{"formula": "Li3NdBi2", "sg": "P-3m1", "case": "(10-10) surface, ending in Li (out of LiBi) over Bi (out of LiBi) and LiNd", "xc": "r2SCAN meta-GGA", "outer atoms move out from slab middle (Li) [Å]": 0.02}